Calculated properties

According to DFT (PBE), AlGa2As3 (space group Imm2, no. 44) has a unit cell volume (12 atoms) of 284.1 Å³.
At the DFT (r2SCAN) level, Sn5Ir3Ba2 (space group Ibam, no. 72) shows a unit cell volume (Z = 4) of 974.8 Å³ and a volume per atom of 24.37 Å³.
At the DFT (r2SCAN) level, TiScNaF6 (space group P-31c, no. 163) shows a unit cell volume of 245.0 Å³ and a number of atoms in the cell of 18.
At the DFT (LDA) level, defect chalcopyrite Al2HgTe4 shows a cell volume of 422.9 Å³, a number of atoms in the cell of 14 and a volume per atom of 30.21 Å³.
According to DFT (PBE), TiNbN2 (space group P3m1) has a unit-cell volume of 50.78 Å³ and a number of formula units Z of 1.
At the DFT (r2SCAN) level, Ti3Ru2Cu (space group P4/mmm) shows a unit cell volume (Z = 1) of 86.21 Å³.
At the DFT (r2SCAN) level, SnCdTl2S4 (space group P4/nbm, no. 125) shows a unit cell volume (Z = 2) of 419.7 Å³.
According to AM05, Y2IrSi2 (space group P4/mbm) has a unit cell volume (10 atoms) of 183.8 Å³.